First-principles data

At the the RPA on a second structure type (on r2SCAN's orbitals) level, ZrPdSn in F-43m shows a relative energy of the PbFCl-type phase in the random-phase approximation of 141 meV per atom and a magnitude of the RPA energy difference from the PbFCl-type phase of 141 meV per atom.